Simulation summary

We ran PBEsol on Ag2In2Si (space group #8) and found that its cell length a is 9.238 Å, its b-axis lattice constant is 4.116 Å, its lattice parameter c is 6.528 Å, its mass per unit volume is 8.043 g/cm^3, its mean distance to the closest neighbouring atom is 2.786 Å and its cell angle beta (conventional cell) is 128.0 degrees. We ran r2SCAN on AgNSc3 (space group #221) and found that its enthalpy of formation is -1.01 eV/atom. When alpha-quartz SiO2 (space group P3121) (-2.4% biaxial strain in the (0001) plane) is calculated with HSE06@PBE, the calculated energy gap is 7.81 eV. In experiments on unstrained SiO2 (quartz, P3121), the band gap is 9.0 eV (approximate). We ran r2SCANh on H4Mg2Pd (space group #121) and found that its calculated energy gap is 1.55 eV. We ran r2SCAN+D4 on I3Zr (space group #12) and found that its mass per unit volume is 5.08 g/cm^3 and its energy above the convex hull of competing phases is 45 meV atom⁻¹. Experimentally, I3Zr (phase not stated) has a density of 5.18 g/cm³. We ran PBE on Cu3O4 (space group #223) and found that its bulk elastic modulus is 157 GPa. We ran r2SCAN on PtGeO4 (space group Fdd2) and found that its energy above the convex hull of competing phases is 1 meV atom⁻¹. When CN2NbTa2 (space group #38) is calculated with PET-OMat-S (machine-learned potential), the lowest ω_opt(Γ) (< 0 if imaginary) is 161.8 cm⁻¹. When Mo2Se3Te5W2 (space group #6) (ε_biax = -1.5% in the (001) plane) is calculated with r2SCAN+D3(BJ), the calculated energy gap is 0.00 eV. We ran r2SCAN on AgMgPdSn (space group #216) and found that its calculated energy gap is 0.00 eV. When an ultrathin sheet of NbO2 (space group #194) (layer number N = 1) is calculated with PBE+D3(BJ), the energy of cleavage is 0.44 J m-2. We ran HSE06 on AgCl6Cs2Mo (space group #225) and found that its average volume per atom is 28.7 Å³/atom. When ScAuO2 (space group P63/mmc) (on the lattice of ScAgO2) is calculated with AM05, the hole eff. mass (directional harmonic avg.) is 0.684 m0. When W2Al3 (space group I4/mmm) is calculated with PBE, the electronic DOS in a window of about ±0.2 eV centered on the Fermi energy is 0.494 states/eV per atom. When NaScS2 (space group R-3m) is calculated with r2SCANh, the average volume per atom is 20.0 Å³/atom. When Lu2ThS (space group R-3m) is calculated with r2SCAN, the mass per unit volume is 9.92 g/cm^3, the atomization energy per atom is 5.40 eV/atom and the density of states at the Fermi level is 0.825 per eV per atom.